{"compound": "TaMn2Cu3O6", "space_group": "C2/m, #12", "method": "r2SCAN+U+rVV10", "largest atom-resolved magnetic moment [μ_B]": 4.24, "magnetic polarization J [T]": 0.00, "energy of the lowest non-ferromagnetic order relative to the ferromagnetic state [meV per magnetic atom]": -13}
{"compound": "FeB-type ZrGe", "system": "(001) surface, thickness t = 13.4 Å", "method": "HSE06", "remark": "doubtful: it includes the strain energy of another functional's geometry", "E_surf [J/m2]": 1.49}
{"compound": "Rh2NiS4", "space_group": "Imma, #74", "method": "r2SCAN", "unscreened Drude plasma energy [eV]": 3.30, "lowest principal unscreened plasma frequency [eV]": 2.92, "ħω of the lowest plasmon [eV]": 22.32, "solar energy absorption of an opaque layer [%]": 46, "fraction of daylight transmitted by a 10-nm-thick film [%]": 32, "spectral extent of optical hyperbolicity [eV]": 0.00}
{"compound": "half-Heusler SnNiTi", "method": "HSE06", "calculated energy band gap [eV]": 0.60}
{"compound": "Ag2SiS3", "space_group": "P21/c, #14", "method": "r2SCAN", "out-of-plane hole effective mass (⊥ ab) [m_e]": 1.3, "effective mass of holes in the a direction [m_e]": 2.6, "effective hole mass parallel to b [m_e]": 2.6}
{"compound": "Ta (100) (Im-3m)/MgTe2 (100) (Pa-3) interface", "method": "r2SCAN+rVV10 with HSE06 band edges", "remark": "this method failed a lab check: a barrier's change between two metals on one substrate", "n-type barrier height [eV]": 0.95, "p-type barrier height [eV]": 0.80}
{"compound": "In3Zn2Sr", "space_group": "C2/m, #12", "method": "r2SCAN", "Sr 4d partial density of states at the Fermi level per eV per Sr atom": 0.42, "Zn 3d partial density of states at the Fermi level per eV per Zn atom": 0.009, "In 5s partial density of states at the Fermi level per eV per In atom": 0.060, "In 5p partial density of states at the Fermi level per eV per In atom": 0.37}
{"compound": "Tl2AcBiS4", "space_group": "P2/m", "method": "r2SCAN+rVV10 shifted to the HSE06 gap", "principal refractive index at 589 nm (axis close to the bc-plane normal)": 3.42, "refractive index at 589 nm at 8° to the c axis": 3.52, "refractive index along the b axis at 589 nm": 3.61}
{"compound": "UYSr2O6", "space_group": "P21/c, #14", "method": "r2SCAN+U", "O 2p electron count per atom (filled states)": 4.9, "occupied O 2p band centre relative to the VBM [eV]": -2.84}
{"compound": "α-Cr2CaO4", "method": "r2SCAN+U", "elastic constant C44 [GPa]": 53.6, "elastic constant C55 [GPa]": 100, "elastic constant C66 [GPa]": 30.7}
{"compound": "Rh (001)/bixbyite-structured Y2O3 (110) interface", "method": "r2SCAN+rVV10", "equilibrium interface separation deq [angstrom]": 2.22}
{"compound": "GaCrSe3", "space_group": "R3m", "method": "HSE06", "calculated energy band gap [eV]": 1.51}
{"compound": "YBa2Sb2", "space_group": "Ibam, #72", "method": "r2SCAN+rVV10", "mean Bader atomic volume of barium [Å3]": 33.2, "mean Bader atomic volume of yttrium [Å3]": 20.4, "mean Bader atomic volume of antimony [Å3]": 58.6}
{"compound": "InTlICl", "space_group": "R3m, #160", "method": "r2SCAN+rVV10", "average Bader charge of Tl [e]": 0.65, "average Bader charge of In [e]": 0.71, "average Bader charge of I [e]": -0.60, "average Bader charge of Cl [e]": -0.75}
{"compound": "Pm6NiBr10", "space_group": "P-1", "method": "r2SCAN+rVV10", "formation enthalpy [eV atom⁻¹]": -1.80}
{"compound": "Sc4MgRhGa2", "space_group": "R-3m", "method": "r2SCAN", "worst-axis ρ0λ [×10⁻¹⁶ Ω m²]": 20.9}
{"compound": "Rb3LaTm2S6", "space_group": "C2/m", "method": "r2SCAN+rVV10", "formation enthalpy [eV atom⁻¹]": -2.17}
{"compound": "Hf2LiH6", "space_group": "Immm, #71", "method": "r2SCAN", "cell volume per atom [Å³ per atom]": 8.4}
{"compound": "Sr3Ni6Sb4As2", "space_group": "Immm", "method": "r2SCAN", "reflectivity at 450 nm [%]": 34, "reflectivity at 550 nm [%]": 48, "reflectivity at 633 nm [%]": 55, "reflectivity at 650 nm [%]": 56}
{"compound": "Y4GeSb2Se", "space_group": "P2/m, #10", "method": "r2SCAN+rVV10", "plasma energy ħω_p [eV]": 2.01, "rms Fermi velocity ⟨v_F²⟩^(1/2) [×10⁵ m/s]": 5.67, "ρ0λ product [×10⁻¹⁶ Ω m²]": 72.1, "minimum plasma energy ħω_p [eV]": 1.86, "ħω_p (max) [eV]": 2.27, "ρλ along the most favorable axis [×10⁻¹⁶ Ω m²]": 63.1}
{"compound": "IrCuAl2", "space_group": "Fm-3m", "method": "HSE06", "remark": "without LO-TO splitting", "top zone-centre optical mode [1/cm]": 318}
{"compound": "B2TeO6", "space_group": "P21/c, #14", "method": "r2SCAN", "electron density-of-states effective mass [m_e]": 1.6, "conduction-band effective DOS at 300 K [cm^-3]": 5.1e+19, "energy of the next conduction band above the lowest one [eV]": 0.00, "hole effective mass mh* [m_e]": 24, "valence band DOS mass [m_e]": 21, "effective valence band density of states (300 K) [cm^-3]": 2.4e+21}
{"compound": "In3Nb2Ti4", "space_group": "C2/m, #12", "method": "r2SCAN", "average Bader charge of Ti [e]": 0.68, "average Bader charge of Nb [e]": 0.07, "average Bader charge of In [e]": -0.96}
{"compound": "YSi (001) (Cmcm)/GeO2 (101) (P42/mnm) junction, fit 2", "method": "r2SCAN+rVV10", "remark": "this method failed a lab check: work of separation", "separation work [J/m2]": 2.25}